r2SCAN meta-GGA gives IrNb3(PO4)6 in R3, no. 146 (remark: signs depend on the cell's orientation) an electro-optic tensor element r33 of 10.4 pm/V, an electro-optic tensor element r22 of -5.71 pm/V, an electro-optic tensor element r51 of -4.38 pm/V, an electro-optic tensor element r13 of -3.57 pm/V, an electro-optic tensor element r11 of 0.78 pm/V and an electro-optic tensor element r41 of 0.64 pm/V.

r2SCAN meta-GGA gives Cu2ZnSiTe2S2 in C2, no. 5 (remark: signs depend on the cell's orientation) an electro-optic tensor element r32 of 2.21 pm/V, an electro-optic tensor element r63 of 2.01 pm/V, an electro-optic tensor element r52 of 1.98 pm/V, an electro-optic tensor element r43 of 1.95 pm/V, an electro-optic tensor element r41 of 1.89 pm/V and an electro-optic tensor element r22 of 1.69 pm/V.

r2SCAN meta-GGA predicts that ZnGe(SO4)3 in R3c, no. 161 (remark: signs depend on the cell's orientation) has an electro-optic tensor element r33 of -0.62 pm/V, an electro-optic tensor element r22 of -0.41 pm/V, an electro-optic tensor element r13 of 0.27 pm/V and an electro-optic tensor element r51 of -0.18 pm/V.

r2SCAN meta-GGA predicts that half-Heusler TiIrSb in F-43m (remark: signs depend on the cell's orientation) has an electro-optic tensor element r41 of -0.71 pm/V.

r2SCAN meta-GGA predicts that calcium zinc oxysulfide in P6_3mc, no. 186 (remark: signs depend on the cell's orientation) has an electro-optic tensor element r33 of 3.12 pm/V, an electro-optic tensor element r13 of 0.67 pm/V and an electro-optic tensor element r51 of 0.47 pm/V.

r2SCAN and r2SCAN+rVV10 gives HgBeTe2 in Pmc2_1, no. 26 (remark: signs depend on the cell's orientation) an electro-optic tensor element r33 of -7.44 pm/V, an electro-optic tensor element r23 of 5.27 pm/V, an electro-optic tensor element r51 of 4.73 pm/V, an electro-optic tensor element r42 of 3.22 pm/V and an electro-optic tensor element r13 of 2.68 pm/V.

r2SCAN meta-GGA gives Bi2MgSnO6 in R3, no. 146 (remark: signs depend on the cell's orientation) an electro-optic tensor element r51 of 11.5 pm/V, an electro-optic tensor element r13 of 10.6 pm/V, an electro-optic tensor element r33 of 9.64 pm/V, an electro-optic tensor element r22 of 5.67 pm/V, an electro-optic tensor element r11 of 2.92 pm/V and an electro-optic tensor element r41 of 2.23 pm/V.